| formula | symmetry | method | result |
|---|---|---|---|
| C4H12N2O13Sr2 | No. 2 | r2SCAN+rVV10 | d_NN(O–H) 0.97 Å; d_NN(C–H) 1.09 Å; d_NN(O–N) 1.25 Å; d_NN(C–O) 1.26 Å; d_NN(Sr–O) 2.49 Å |
| Ca2 Ir1 Ni1 Sn2 | No. 72 | r2SCAN | d_NN(Ni–Sn) 2.58 Å; d_NN(Ir–Sn) 2.69 Å; d_NN(Ca–Ir) 3.06 Å |
| Ni1 Pt4 V3 | No. 47 | r2SCAN | d_NN(V–Pt) 2.68 Å; d_NN(Ni–Pt) 2.70 Å |
| TlCeZnTe3 | Cmcm | r2SCAN+rVV10 | d_NN(Zn–Te) 2.65 Å; d_NN(Ce–Te) 3.17 Å; d_NN(Tl–Te) 3.48 Å |
| La1 Ru1 Sn2 | No. 11 | r2SCAN | d_NN(Ru–Sn) 2.56 Å; d_NN(La–Ru) 3.36 Å |
| Br3 Cl1 Ir1 | No. 9 | r2SCAN+rVV10 | d_NN(Ir–Cl) 2.28 Å; d_NN(Ir–Br) 2.41 Å |
| Au3 Cs2 Rb1 Sb2 | No. 166 | r2SCAN+rVV10 | d_NN(Au–Sb) 2.66 Å; nearest-neighbour Cs–Cs distance 3.64 Å; d_NN(Rb–Au) 4.16 Å |
| trigonal Fe3B7O13I boracite | - | r2SCAN+U | d_NN(B–O) 1.38 Å; d_NN(Fe–O) 2.02 Å; d_NN(Fe–I) 2.85 Å |
| Ba3 O1 Si1 | No. 12 | r2SCAN+rVV10 | nearest-neighbour Si–Si distance 2.46 Å; d_NN(Ba–O) 2.51 Å |
| Ge3 La3 Sc2 | No. 193 | r2SCAN | d_NN(La–Ge) 3.03 Å; d_NN(Sc–Ge) 3.13 Å |
| Cl1 La3 O3 | No. 148 | r2SCAN | d_NN(La–O) 2.38 Å; d_NN(La–Cl) 3.16 Å |
| Br4 Cs1 Hg2 | No. 1 | r2SCAN+rVV10 | d_NN(Hg–Br) 2.48 Å; nearest-neighbour Hg–Hg distance 2.59 Å; d_NN(Cs–Br) 3.54 Å |
| C30H14F10 | No. 2 | r2SCAN+rVV10 | d_NN(C–H) 1.08 Å; d_NN(C–F) 1.32 Å; nearest-neighbour C–C distance 1.35 Å |
| K1 Mn1 Sb1 Se3 | No. 11 | r2SCAN+rVV10 | d_NN(Mn–Se) 2.51 Å; d_NN(Sb–Se) 2.61 Å; d_NN(K–Se) 3.31 Å |
| Fe3 Pt4 Zn1 | No. 47 | r2SCAN | d_NN(Fe–Pt) 2.65 Å; d_NN(Pt–Zn) 2.67 Å |
| Al1 Cr3 | No. 225 | r2SCAN | d_NN(Cr–Al) 2.60 Å; nearest-neighbour Cr–Cr distance 2.60 Å |
| Ag1 Ce2 O2 Se2 | No. 115 | r2SCAN | d_NN(Ce–O) 2.33 Å; d_NN(Ag–Se) 2.66 Å |
| Nb4InC2S | P-6m2 | r2SCAN | d_NN(Nb–C) 2.18 Å; d_NN(Nb–S) 2.59 Å; d_NN(Nb–In) 3.05 Å |
| Au1 Cs1 H3 Rb1 | No. 194 | r2SCAN | d_NN(Au–H) 1.72 Å; d_NN(Rb–H) 2.85 Å; d_NN(Cs–H) 3.38 Å |
| Ce2 Cs2 O5 | No. 12 | r2SCAN | d_NN(Ce–O) 1.97 Å; d_NN(Cs–O) 2.96 Å |
| Ag5 Ga1 Mg6 | No. 65 | r2SCAN | d_NN(Mg–Ag) 2.84 Å; d_NN(Mg–Ga) 2.86 Å |
| O12 Pu3 Tl2 Zn1 | No. 2 | r2SCAN+U | d_NN(Pu–O) 1.84 Å; d_NN(Zn–O) 2.03 Å; d_NN(Tl–O) 2.69 Å |
| HfGeSe4 | Cmc21 | r2SCAN+rVV10 | nearest-neighbour Se–Se distance 2.36 Å; d_NN(Ge–Se) 2.46 Å; d_NN(Hf–Se) 2.73 Å |
| Co2Sn3S3 | R-3 | r2SCAN | d_NN(Co–S) 2.25 Å; d_NN(Co–Sn) 2.47 Å |
| Ni1 O12 S2 | No. 2 | r2SCAN+rVV10 | nearest-neighbour O–O distance 1.20 Å; d_NN(S–O) 1.42 Å; d_NN(Ni–O) 1.88 Å |
| Nb3Ag2 | I4/mmm | r2SCAN | nearest-neighbour Ag–Ag distance 2.80 Å; nearest-neighbour Nb–Nb distance 2.81 Å |
| Y2HfAg | P4/mmm | r2SCAN | d_NN(Y–Ag) 3.15 Å; d_NN(Y–Hf) 3.33 Å |
| Pd1 Sc2 Zn1 | No. 123 | r2SCAN | d_NN(Sc–Pd) 2.85 Å; d_NN(Sc–Zn) 2.88 Å |
| Ca2 Cu1 F8 Sr1 | No. 2 | r2SCAN | d_NN(Cu–F) 1.88 Å; d_NN(Ca–F) 2.24 Å; d_NN(Sr–F) 2.38 Å |
| CuMnAsO6 | P-31c | r2SCAN+U | d_NN(As–O) 1.83 Å; d_NN(Mn–O) 1.87 Å; d_NN(Cu–O) 2.04 Å |
| Mo1 Nb3 W2 | No. 65 | r2SCAN | d_NN(Nb–Mo) 2.78 Å; d_NN(Nb–W) 2.79 Å |
| Ga5 O14 Y3 Zr1 | No. 150 | r2SCAN | d_NN(Ga–O) 1.80 Å; d_NN(Zr–O) 2.09 Å; d_NN(Y–O) 2.25 Å |